r²SCAN gives MgV3O6 (space group R3) a total magnetic moment of 5.0 μB per formula unit.
LDA gives CsRbNp2Cu2S6 (space group Amm2) (remark: another spin order may be lower) a total magnetic moment of 6.0 μB per formula unit.
r2SCAN+D4 predicts that seleninyl fluoride (SeOF2) (space group Pca2_1) has a total magnetic moment of 0.00 μB/formula unit.
r²SCAN gives BaCu9Au4 (space group I4/mcm) a total magnetic moment of 0.00 μB/formula unit.
r²SCAN gives CsNi2S2 (space group I4/mmm) (remark: the magnetic order is undecided) a net magnetic moment of 0.00 μB per formula unit.
r²SCAN gives LiSr2AlSi2 (space group Ibam) a total spin moment per formula unit of 0.00 μB.
LDA predicts that Co2Pd2Ag5Sn3 (space group P3m1) (remark: another spin order may be lower) has a total spin moment of 2.79 μB per formula unit.
PBE predicts that Rb2NaCoCl6 (space group Fm-3m) has a total magnetic moment per formula unit of 0.00 μB.
rSCAN gives CoAl (space group R-3m) (remark: another spin order may be lower) a total magnetic moment of 1.02 μB per formula unit.
PBEsol+SOC gives Fe4AsP (space group Imma) (remark: not the ground state) a total spin moment of 6.26 μB per formula unit.
PBEsol gives SrCuMnTe3 (space group P2_1/m) a magnetic moment of 4.01 μB per formula unit.
rMS-RPBEl predicts that NbW4TiC6 (space group P-6m2) (remark: another spin order may be lower) has a total spin moment per formula unit of 0.53 μB.
HSE06+D3(BJ) predicts that V3MoS5Se3 (space group P3m1) (remark: another spin order may be lower) has a net moment per formula unit of 2.98 μB.
r²SCAN predicts that Tl2Ge2O7 (space group C2/m) has a total magnetic moment of 0.00 μB/formula unit.
PBE gives Li5TmMg2Ir2 (space group R-3m) (remark: 4f moments left out) a total magnetic moment of 0.00 μB per formula unit.
r²SCAN predicts that Tl2Cu2HfS4 (space group C2/m) has a net magnetic moment of 0.00 μB/formula unit.
r²SCAN gives barium perrhenate (BaRe2O8) (space group P-3) a total magnetic moment of 0.00 μB/formula unit.
r2SCAN+U gives Cr5O12 (space group Pbcn) a total spin moment of 0.00 μB/formula unit.
PBEsol predicts that Hf3Co3Ni3In2Ga (space group Imm2) has a net moment per formula unit of 0.50 μB.
PBEsol+SOC gives Ta3Cr (space group Pm-3n) (remark: other calculations of this phase find no net moment) a total magnetic moment of 1.34 μB per formula unit.
r²SCAN predicts that L12 ZrPt3 has a magnetic moment of 0.00 μB/formula unit.
r2SCAN+rVV10 gives CaZrTi2O7 (space group P-1) a net moment of 0.00 μB/formula unit.
PBEsol gives BiScHf2O8 (space group P2) a total magnetic moment per formula unit of 0.00 μB.
r²SCAN gives TiNbC (space group P3m1) a magnetic moment of 0.68 μB per formula unit.